crystal, symmetry, functional, result, experiment
MnK₂CsCl₆, "P2₁/c, #14", r2SCAN+U+rVV10, saturation magnetization 0.16 T, -
Co₅YbP₃, "Pnma, #62", DFT-r2SCAN, saturation magnetization 0.29 T; spin polarization ratio at the Fermi level -45 %, -
ZrInNiS₃, "P-1, #2", DFT-r2SCAN, saturation magnetization 0.093 T; spin polarization ratio at the Fermi level -75 %, -
V₂Ti₂O₇, "P1, #1", r2SCAN+U, saturation magnetization 0.35 T, -
C₂₀H₃₂Cl₂MnN₄O₁₂, "P-1, #2", r2SCAN+rVV10, saturation magnetization 0.089 T, -
CaSr₃, "I4/mmm, #139", DFT-r2SCAN, saturation magnetization 0.040 T; spin polarization ratio at the Fermi level -20 %, -
thallium nickelate (TlNiO₃), "Pnma, #62", r2SCAN+U, saturation magnetization 0.22 T; spin polarization ratio at the Fermi level 100 %, -
FeBa₂F₆, "Cmce, #64", r2SCAN+U, saturation magnetization 0.29 T, -
Cr₄Na₃F₁₂, "R-3, #148", r2SCAN+U, saturation magnetization 0.71 T, -
CoAgKBr₄, "I-4, #82", r2SCAN+U+rVV10, saturation magnetization 0.16 T, -
Ga₃Ru₄Sc, "Pmmm, #47", DFT-r2SCAN, saturation magnetization 0.11 T; spin polarization ratio at the Fermi level -31 %, -
Mn₅Ge₃, "P6₃/mcm, #193", DFT-r2SCAN, saturation magnetization 1.60 T; spin polarization ratio at the Fermi level -8 %, saturation magnetisation = 1.343 T (bulk material)
UAg₂Rb₃Cl₉, "C2/m, #12", r2SCAN+U, saturation magnetization 0.051 T, -
Pt₅Pd₂Ni, "I4/mmm, #139", DFT-r2SCAN, saturation magnetization 0.22 T; spin polarization ratio at the Fermi level -11 %, -
CuNa₄PoO₆, "C2/c, #15", r2SCAN+U, saturation magnetization 0.079 T, -
TaZnBa₂O₆, "Fm-3m, #225", DFT-r2SCAN, saturation magnetization 0.086 T; spin polarization ratio at the Fermi level -89 %, -
VOI₂Br, "C2/m, #12", r2SCAN+rVV10, saturation magnetization 0.033 T; spin polarization ratio at the Fermi level 64 %, -
Pu₂CaRbCl₈, "P2/m, #10", r2SCAN+rVV10, saturation magnetization 0.35 T; spin polarization ratio at the Fermi level 100 %, -
Pu₂Ce₃O₉, "I-4m2, #119", r2SCAN+U, saturation magnetization 0.57 T; spin polarization ratio at the Fermi level 100 %, -
IrAuF₆, "P-1, #2", r2SCAN+rVV10, saturation magnetization 0.21 T, -
UCaNaCl₆, "P-31c, #163", r2SCAN+U, saturation magnetization 0.13 T, -
Ni₄CoLa, "Cmmm, #65", DFT-r2SCAN, saturation magnetization 0.44 T, -
Zr2MnIr, P4/mmm, DFT-r2SCAN, saturation magnetization 0.35 T; spin polarization ratio at the Fermi level -14 %, -
MnTi3Se6, R-3, DFT-r2SCAN, saturation magnetization 0.17 T; spin polarization ratio at the Fermi level -89 %, -